Simulation summary

formula, space group, system, method, remark, result
hexagonal RbZnF3, P63/mmc, electrons, r2SCAN + spin-orbit coupling, -, highest power factor over relaxation time (300 K) 2.7 ×10¹⁰ W/(m K² s); highest power factor over relaxation time (600 K) 8.4 ×10¹⁰ W/(m K² s); highest power factor over relaxation time (900 K) 15 ×10¹⁰ W/(m K² s)
ScTiTaO6, P4_2nm, holes, HSE06 + spin-orbit coupling, -, highest power factor over relaxation time (300 K) 6.0 ×10¹⁰ W/(m K² s); highest power factor over relaxation time (600 K) 15 ×10¹⁰ W/(m K² s); highest power factor over relaxation time (900 K) 26 ×10¹⁰ W/(m K² s)
Ba3SrTa2O9, P-3m1, electron transport, r2SCAN + spin-orbit coupling, -, highest power factor over relaxation time (300 K) 21 ×10¹⁰ W/(m K² s); highest power factor over relaxation time (600 K) 49 ×10¹⁰ W/(m K² s); highest power factor over relaxation time (900 K) 68 ×10¹⁰ W/(m K² s)
orthorhombic K3SbS4, -, holes, HSE06 + spin-orbit coupling, -, highest power factor over relaxation time (300 K) 11 ×10¹⁰ W/(m K² s); highest power factor over relaxation time (600 K) 20 ×10¹⁰ W/(m K² s); highest power factor over relaxation time (900 K) 23 ×10¹⁰ W/(m K² s)
ordered SrSe0.5S0.5, R-3m, electron transport, HSE06 + spin-orbit coupling, -, highest power factor over relaxation time (300 K) 10 ×10¹⁰ W/(m K² s); highest power factor over relaxation time (600 K) 28 ×10¹⁰ W/(m K² s); highest power factor over relaxation time (900 K) 51 ×10¹⁰ W/(m K² s)
iridarsenite (IrAs2), -, holes, HSE06 + spin-orbit coupling, -, highest power factor over relaxation time (300 K) 26 ×10¹⁰ W/(m K² s); highest power factor over relaxation time (600 K) 68 ×10¹⁰ W/(m K² s); highest power factor over relaxation time (900 K) 99 ×10¹⁰ W/(m K² s)
CuZn2GaTe4, I-42m, electron transport, r2SCAN + spin-orbit coupling, "The undoped crystal's own electrons and holes change the coefficient by 10 μV/K or more up to 10¹⁸ per cm³ at 900 K, and the second set's often at heavier doping and lower temperature too. Those values hang on the gap, and on giving electrons and holes the same relaxation time. r2SCAN usually makes a gap too narrow. HSE06 gives these bands a gap of 1.54 eV", "highest power factor over relaxation time (with a coefficient of at least 100 microvolt per K, 300 K) 5.6 ×10¹⁰ W/(m K² s); highest power factor over relaxation time (with a coefficient of at least 100 microvolt per K, 600 K) 20 ×10¹⁰ W/(m K² s)"
chalcopyrite ZnGeP2, I-42d, holes, HSE06 + spin-orbit coupling, -, "highest power factor over relaxation time (with a coefficient of at least 100 microvolt per K, 300 K) 14 ×10¹⁰ W/(m K² s)"
YCuOS, P4/nmm, electrons, r2SCAN + spin-orbit coupling, -, "highest power factor over relaxation time (with a coefficient of at least 100 microvolt per K, 900 K) 13 ×10¹⁰ W/(m K² s)"
post-perovskite CaPtO3, -, holes, HSE06 + spin-orbit coupling, -, highest power factor over relaxation time (300 K) 26 ×10¹⁰ W/(m K² s); highest power factor over relaxation time (600 K) 39 ×10¹⁰ W/(m K² s); highest power factor over relaxation time (900 K) 41 ×10¹⁰ W/(m K² s)
NaHoSe2, R-3m, holes, HSE06, -, "highest power factor over relaxation time (with a coefficient of at least 100 microvolt per K, 300 K) 11 ×10¹⁰ W/(m K² s)"
ordered Cd0.25Zn0.75O, Pmn2_1, holes, r2SCAN + spin-orbit coupling, "The undoped crystal's own electrons and holes change the coefficient by 10 μV/K or more up to 10¹⁹ per cm³ at 900 K, and the second set's often at heavier doping and lower temperature too. Those values, of which some even have their sign reversed, hang on the gap, and on giving electrons and holes the same relaxation time. r2SCAN usually makes a gap too narrow. HSE06 gives these bands a gap of 1.98 eV", highest power factor over relaxation time (300 K) 12 ×10¹⁰ W/(m K² s); highest power factor over relaxation time (600 K) 35 ×10¹⁰ W/(m K² s); highest power factor over relaxation time (900 K) 53 ×10¹⁰ W/(m K² s)
In2S3, I41/amd, holes, HSE06 + spin-orbit coupling, -, highest power factor over relaxation time (300 K) 9.6 ×10¹⁰ W/(m K² s); highest power factor over relaxation time (600 K) 12 ×10¹⁰ W/(m K² s); highest power factor over relaxation time (900 K) 13 ×10¹⁰ W/(m K² s)
TaNb3V4O20, Pm, holes, r2SCAN + spin-orbit coupling, -, highest power factor over relaxation time (300 K) 12 ×10¹⁰ W/(m K² s); highest power factor over relaxation time (600 K) 19 ×10¹⁰ W/(m K² s); highest power factor over relaxation time (900 K) 23 ×10¹⁰ W/(m K² s)
Ca2Ti3O8, C2/m, electron transport, r2SCAN + spin-orbit coupling, -, highest power factor over relaxation time (300 K) 16 ×10¹⁰ W/(m K² s); highest power factor over relaxation time (600 K) 32 ×10¹⁰ W/(m K² s); highest power factor over relaxation time (900 K) 40 ×10¹⁰ W/(m K² s)
Ca2ZnSbN, P4/mmm, electron transport, HSE06 + spin-orbit coupling, -, highest power factor over relaxation time (300 K) 5.2 ×10¹⁰ W/(m K² s); highest power factor over relaxation time (600 K) 13 ×10¹⁰ W/(m K² s); highest power factor over relaxation time (900 K) 21 ×10¹⁰ W/(m K² s)
kaolinite (Al2Si2O5(OH)4), -, electron transport, r2SCAN + spin-orbit coupling, -, highest power factor over relaxation time (300 K) 2.9 ×10¹⁰ W/(m K² s); highest power factor over relaxation time (600 K) 8.0 ×10¹⁰ W/(m K² s); highest power factor over relaxation time (900 K) 15 ×10¹⁰ W/(m K² s)
Sr3BiAs, Pmmn, holes, HSE06 + spin-orbit coupling, -, highest power factor over relaxation time (300 K) 4.4 ×10¹⁰ W/(m K² s); highest power factor over relaxation time (600 K) 8.9 ×10¹⁰ W/(m K² s); highest power factor over relaxation time (900 K) 15 ×10¹⁰ W/(m K² s)
Cu2BeSiSe4, I-42m, electron transport, r2SCAN + spin-orbit coupling, "The undoped crystal's own electrons and holes change the coefficient by 10 μV/K or more up to 10¹⁸ per cm³ at 900 K, and the second set's often at heavier doping and lower temperature too. Those values hang on the gap, and on giving electrons and holes the same relaxation time. r2SCAN usually makes a gap too narrow. HSE06 gives these bands a gap of 1.63 eV", highest power factor over relaxation time (300 K) 6.9 ×10¹⁰ W/(m K² s); highest power factor over relaxation time (600 K) 26 ×10¹⁰ W/(m K² s); highest power factor over relaxation time (900 K) 54 ×10¹⁰ W/(m K² s)
HgCd2Se2S, Cmc21, holes, HSE06 + spin-orbit coupling, -, "highest power factor over relaxation time (with a coefficient of at least 100 microvolt per K, 300 K) 5.6 ×10¹⁰ W/(m K² s); highest power factor over relaxation time (with a coefficient of at least 100 microvolt per K, 600 K) 21 ×10¹⁰ W/(m K² s)"
Mg2ZnWN4, I-42m, electron transport, r2SCAN + spin-orbit coupling, -, highest power factor over relaxation time (300 K) 5.4 ×10¹⁰ W/(m K² s); highest power factor over relaxation time (600 K) 14 ×10¹⁰ W/(m K² s); highest power factor over relaxation time (900 K) 25 ×10¹⁰ W/(m K² s)
Na3BS3, C2/c, electron transport, HSE06 + spin-orbit coupling, -, highest power factor over relaxation time (300 K) 13 ×10¹⁰ W/(m K² s); highest power factor over relaxation time (600 K) 29 ×10¹⁰ W/(m K² s); highest power factor over relaxation time (900 K) 37 ×10¹⁰ W/(m K² s)
SrTiO3, R-3c, holes, r2SCAN + spin-orbit coupling, -, highest power factor over relaxation time (300 K) 38 ×10¹⁰ W/(m K² s); highest power factor over relaxation time (600 K) 71 ×10¹⁰ W/(m K² s); highest power factor over relaxation time (900 K) 92 ×10¹⁰ W/(m K² s)
SrCu2O4, I4_1/a, holes, r2SCAN + spin-orbit coupling, "The undoped crystal's own electrons and holes change the coefficient by 10 μV/K or more up to 10¹⁸ per cm³ at 600 K and up to 10¹⁹ at 900 K, and the second set's often at heavier doping and lower temperature too. Those values, of which some even have their sign reversed, hang on the gap, and on giving electrons and holes the same relaxation time. r2SCAN usually makes a gap too narrow. HSE06 gives these bands a gap of 2.30 eV; The holes are so heavy that they may hop rather than move in bands, which the calculation assumes", highest power factor over relaxation time (300 K) 15 ×10¹⁰ W/(m K² s); highest power factor over relaxation time (600 K) 19 ×10¹⁰ W/(m K² s); highest power factor over relaxation time (900 K) 20 ×10¹⁰ W/(m K² s)
AgAlTeSe, I2_12_12_1, holes, r2SCAN + spin-orbit coupling, -, highest power factor over relaxation time (300 K) 15 ×10¹⁰ W/(m K² s); highest power factor over relaxation time (600 K) 30 ×10¹⁰ W/(m K² s); highest power factor over relaxation time (900 K) 39 ×10¹⁰ W/(m K² s)
YP7, P2_1/c, holes, r2SCAN + spin-orbit coupling, "The undoped crystal's own electrons and holes change the coefficient by 10 μV/K or more up to 10¹⁸ per cm³ at 600 K and up to 10¹⁹ at 900 K, and the second set's often at heavier doping and lower temperature too. Those values, of which some even have their sign reversed, hang on the gap, and on giving electrons and holes the same relaxation time. r2SCAN usually makes a gap too narrow. HSE06 gives these bands a gap of 1.14 eV", highest power factor over relaxation time (300 K) 13 ×10¹⁰ W/(m K² s); highest power factor over relaxation time (600 K) 22 ×10¹⁰ W/(m K² s); highest power factor over relaxation time (900 K) 27 ×10¹⁰ W/(m K² s)
ordered Mg0.2Cd0.8Se, R3m, holes, r2SCAN + spin-orbit coupling, -, highest power factor over relaxation time (300 K) 4.1 ×10¹⁰ W/(m K² s); highest power factor over relaxation time (600 K) 14 ×10¹⁰ W/(m K² s); highest power factor over relaxation time (900 K) 29 ×10¹⁰ W/(m K² s)
SrBiO3, C2/m, holes, HSE06 + spin-orbit coupling, -, highest power factor over relaxation time (300 K) 23 ×10¹⁰ W/(m K² s); highest power factor over relaxation time (600 K) 47 ×10¹⁰ W/(m K² s); highest power factor over relaxation time (900 K) 66 ×10¹⁰ W/(m K² s)
K3HSe2O8, C2/c, holes, r2SCAN + spin-orbit coupling, "The holes are so heavy that they may hop rather than move in bands, which the calculation assumes", highest power factor over relaxation time (300 K) 6.2 ×10¹⁰ W/(m K² s)
ZnScF5, C2/c, electron transport, HSE06 + spin-orbit coupling, -, highest power factor over relaxation time (300 K) 3.5 ×10¹⁰ W/(m K² s); highest power factor over relaxation time (600 K) 10 ×10¹⁰ W/(m K² s); highest power factor over relaxation time (900 K) 16 ×10¹⁰ W/(m K² s)
ordered Hg0.25Cd0.75S, P-43m, electron transport, HSE06 + spin-orbit coupling, -, highest power factor over relaxation time (300 K) 1.5 ×10¹⁰ W/(m K² s); highest power factor over relaxation time (600 K) 4.2 ×10¹⁰ W/(m K² s); highest power factor over relaxation time (900 K) 7.5 ×10¹⁰ W/(m K² s)
CdZnSn2As4, I-4, electron transport, HSE06 + spin-orbit coupling, -, "highest power factor over relaxation time (with a coefficient of at least 100 microvolt per K, 900 K) 3.9 ×10¹⁰ W/(m K² s)"